Computed values

In₁₇.₁Zn₁₃.₄Sn₁₀.₂O₅₉.₃ glass by r²SCAN with HSE06's shift (remark: a learned potential made the glass) → n(633 nm) 2.126
Zn₃₂.₇Hf₈.₈Sn₂.₇O₅₅.₈ glass by r²SCAN with HSE06's shift (remark: a learned potential made the glass) → n(633 nm) 2.015
amorphous Si48N40C12 at 2.466 g/cm³ by r²SCAN with HSE06's shift (remark: a learned potential made the glass; this method failed a lab check: refractive index) → n(633 nm) 2.370
Si:H glass (92 at.% Si and 8 at.% H, 2.391 g/cm3) by r²SCAN with HSE06's shift (remark: a learned potential made the glass; this method failed a lab check: refractive index) → n(633 nm) 4.345
Zn₃₆.₃In₆.₅Sn₃.₇O₅₃.₅ glass by r²SCAN with HSE06's shift (remark: a learned potential made the glass) → n(633 nm) 2.108
In₂₇.₆Zn₈.₁Sn₄.₉O₅₉.₃ glass by r²SCAN with HSE06's shift (remark: a learned potential made the glass) → n(633 nm) 2.145
In₂₂.₁Ga₁₁.₂Zn₈.₃O₅₈.₃ glass by r²SCAN with HSE06's shift (remark: a learned potential made the glass) → n(633 nm) 2.070
Ga₂₅.₁Sn₁₂.₄O₆₂.₅ glass by r²SCAN with HSE06's shift (remark: a learned potential made the glass) → n(633 nm) 1.971
Sn₂₂.₉Ga₈Zr₃.₈O₆₅.₃ glass by r²SCAN with HSE06's shift (remark: a learned potential made the glass) → n(633 nm) 2.046